Calculated properties

## Ta2WS6 (space group Cm), two-dimensional (2D) nanosheet, number of layers: 2
PBE+D3(BJ) results
energy of cleavage: 0.58 J m-2

## HAlO2 (space group Cmc2_1), two-dimensional (2D) nanosheet, number of layers: 3
PBE+D3(BJ) results
energy of cleavage: 1.12 J m-2

## ordered Sn0.5Ge0.5Se (space group P2_1/m), two-dimensional (2D) nanosheet, number of layers: 2
rev-vdW-DF2 results
energy of cleavage: 0.48 J m-2

## Ga2SeS (space group P3m1), sheet, 3 layers
DFT (LDA) results
energy of cleavage: 0.16 J m-2

## MoSSe (space group Pm), two-dimensional (2D) nanosheet, number of layers: 2
DFT (LDA) results
energy of cleavage: 0.28 J m-2

## CuSnO2 (space group P4mm), two-dimensional (2D) nanosheet, number of layers: 2
PBE+D3(BJ) results
remark: doubtful
energy of cleavage: 0.45 J m-2

## tungstenite (tungsten(IV) sulfide) (space group P6_3/mmc), two-dimensional (2D) nanosheet, number of layers: 5
rev-vdW-DF2 results
energy of cleavage: 0.39 J m-2

## Hf3Se5S (space group P31m), sheet, 1 layer
r2SCAN+D3(BJ) results
energy of cleavage: 0.33 J m-2

## ReWS4 (space group Pm), two-dimensional (2D) nanosheet, 1L
PBE+D3(BJ) results
energy of cleavage: 0.58 J m-2

## ordered W0.5Mo0.5Se2 (space group C2/m), two-dimensional (2D) nanosheet, 1L
DFT (LDA) results
energy of cleavage: 0.30 J m-2

## MoSeTe (space group Pmn2_1), two-dimensional (2D) nanosheet, 1L
PET-MAD-S 1.6+D3(BJ) (machine-learned potential) results
energy of cleavage: 0.34 J m-2

## alpha-molybdenum(IV) telluride, two-dimensional (2D) nanosheet, number of layers: 2
vdW-DF-cx results
energy of cleavage: 0.40 J m-2

## dibismuth tritelluride (space group R-3m), two-dimensional (2D) nanosheet, number of layers: 2
PBE+D3(BJ) results
energy of cleavage: 0.46 J m-2

## 3R-molybdenum(IV) selenide, two-dimensional (2D) nanosheet, number of layers: 2
PBE+D3(BJ) results
energy of cleavage: 0.56 J m-2

## ordered In0.5Ga0.5S0.5Se0.5 (space group R3m), two-dimensional (2D) nanosheet, 1L
PET-MAD-S 1.6+D3(BJ) (machine-learned potential) results
energy of cleavage: 0.31 J m-2

## W3S4Se2 (space group Cm), sheet, 4 layers
PBE+D3(BJ) results
energy of cleavage: 0.62 J m-2

## SbGaSe2Te (space group R3m), two-dimensional (2D) nanosheet, number of layers: 3
DFT-r2SCAN results
remark: doubtful: it includes the strain energy of another functional's geometry
energy of cleavage: 0.06 J m-2

## diarsenic trisulfide (space group P-1), two-dimensional (2D) nanosheet, 1L
r2SCAN+D3(BJ) results
remark: doubtful: it includes the strain energy of another functional's geometry
energy of cleavage: 0.28 J m-2

## Janus PtSSe, two-dimensional (2D) nanosheet, number of layers: 4
PBE+D3(BJ) results
energy of cleavage: 0.75 J m-2

## ordered In0.5Ga0.5Se0.5Te0.5 (space group R3m), two-dimensional (2D) nanosheet, 1L
DFT (LDA) results
energy of cleavage: 0.17 J m-2

## HfSSe (space group P3m1), sheet, 5 layers
PBE+D3(BJ) results
energy of cleavage: 0.45 J m-2

## ordered Hf0.75Ti0.25S2 (space group P2/m), two-dimensional (2D) nanosheet, 1L
PET-OMat-S+D3(BJ) (machine-learned potential) results
energy of cleavage: 0.42 J m-2

## PtSTe (space group P3m1), two-dimensional (2D) nanosheet, number of layers: 2
PBE+D3(BJ) results
energy of cleavage: 1.06 J m-2

## cupric selenide (space group P4/nmm), two-dimensional (2D) nanosheet, number of layers: 4
PBE+D3(BJ) results
energy of cleavage: 0.77 J m-2